ZrNb2Ru3 (space group P4/mmm) was studied in r²SCAN, where its free-carrier plasma energy without interband screening equals 4.95 eV, its lowest unscreened intraband plasma energy over electric-field directions equals 4.46 eV, its lowest plasmon frequency equals 11.32 eV, its absorptance averaged over the solar spectrum in the opaque limit equals 41 %, its daylight transmission at 10 nm thickness equals 16 % and its hyperbolic bandwidth equals 0.00 eV.
Y2MgRu (space group P4/mmm) was studied in r²SCAN, where its free-carrier plasma energy without interband screening equals 3.71 eV, its lowest unscreened intraband plasma energy over electric-field directions equals 3.32 eV, its lowest plasmon frequency equals 11.15 eV, its absorptance averaged over the solar spectrum in the opaque limit equals 43 %, its daylight transmission at 10 nm thickness equals 24 % and its hyperbolic bandwidth equals 0.00 eV.
Within r²SCAN, CaZn11Ga (space group C2/m) is found to have a free-carrier plasma energy without interband screening of 5.82 eV, a lowest unscreened intraband plasma energy over electric-field directions of 4.98 eV, a lowest plasmon frequency of 12.23 eV, a Q_LSP (−ε′/ε″) at 633 nm of 0.62, an absorptance averaged over the solar spectrum in the opaque limit of 24 % and a daylight transmission at 10 nm thickness of 11 %.
Within r²SCAN, RhIrO4 (space group Cmmm) is found to have a free-carrier plasma energy without interband screening of 2.95 eV, a lowest unscreened intraband plasma energy over electric-field directions of 2.84 eV, a lowest plasmon frequency of 10.49 eV, an absorptance averaged over the solar spectrum in the opaque limit of 64 %, a daylight transmission at 10 nm thickness of 65 % and a hyperbolic bandwidth of 0.00 eV.
Within r²SCAN, CuAuGe (space group P4/nmm) is found to have a free-carrier plasma energy without interband screening of 8.04 eV, a lowest unscreened intraband plasma energy over electric-field directions of 7.43 eV, a lowest plasmon frequency of 14.24 eV, a Q_LSP (−ε′/ε″) at 633 nm of 0.52, an absorptance averaged over the solar spectrum in the opaque limit of 24 % and a daylight transmission at 10 nm thickness of 17 %.
plutonium diselenide (PuSe2) (space group P4/nmm) was studied in r²SCAN, where its free-carrier plasma energy without interband screening equals 4.33 eV, its lowest unscreened intraband plasma energy over electric-field directions equals 0.42 eV, its lowest plasmon frequency equals 17.85 eV, its Q_LSP (−ε′/ε″) at 633 nm equals 0.06 and its absorptance averaged over the solar spectrum in the opaque limit equals 52 %.
Within r²SCAN, WIrZn (space group P4/nmm) is found to have a free-carrier plasma energy without interband screening of 5.04 eV, a lowest unscreened intraband plasma energy over electric-field directions of 3.76 eV, an absorptance averaged over the solar spectrum in the opaque limit of 42 %, a daylight transmission at 10 nm thickness of 14 %, a hyperbolic bandwidth of 0.00 eV and an interband ε2 averaged over 800–2500 nm of 26.
Within r²SCAN, Sc5CP2 (space group Pbam) is found to have a free-carrier plasma energy without interband screening of 2.21 eV, a lowest unscreened intraband plasma energy over electric-field directions of 1.57 eV, a lowest plasmon frequency of 16.95 eV, an absorptance averaged over the solar spectrum in the opaque limit of 56 %, a daylight transmission at 10 nm thickness of 49 % and a hyperbolic bandwidth of 0.00 eV.